GFN1-xTB (tight binding) run on GaAl3InPAs4 (space group No. 8) finished: cell volume (20 atoms) = 453.4 Å³
rev-vdW-DF2 run on CO2 (space group Pnma) finished: cell volume (Z = 4) = 187.2 Å³
PET-MAD-S 1.6 (machine-learned potential) run on K2Cu2SeTe (space group P-6m2) finished: cell volume = 159.1 Å³, number of atoms in the cell = 6, volume per atom = 26.51 Å³
DFT (PBE) run on Ti3ZrSi4 (space group No. 47) finished: cell volume = 124.2 Å³, number of atoms in the cell = 8
r2SCAN+rVV10 run on MgTiSnO10As2 (space group No. 2) finished: cell volume (30 atoms) = 376.2 Å³, volume per atom = 12.54 Å³
DFT (PBEsol) run on Ga4In2O9 (space group No. 12) finished: cell volume = 703.8 Å³, number of formula units Z = 4, volume per atom = 11.73 Å³
DFT (PBEsol) run on Na3VSe4 (space group Immm) finished: cell volume (32 atoms) = 1243 Å³, volume per atom = 38.83 Å³
DFT (PBEsol) run on Sr7Zr4Nb4O24 (space group R3) finished: cell volume (hexagonal axes) = 1582 Å³, number of atoms in the cell = 117
r2SCAN meta-GGA run on Li2MgHg4Cd (space group R-3m) finished: cell volume (hexagonal axes, 24 atoms) = 478.3 Å³, volume per atom = 19.93 Å³
PBE+U run on CrDyTeO6 (space group No. 163) finished: cell volume = 228.4 Å³, number of formula units Z = 2, volume per atom = 12.69 Å³
r2SCAN+rVV10 run on MgCu2SiTe4 (space group No. 82) finished: cell volume = 438.7 Å³, number of atoms in the cell = 16
r2SCAN+rVV10 run on LiAsF6·H2O (space group No. 74) finished: cell volume (Z = 4) = 460.2 Å³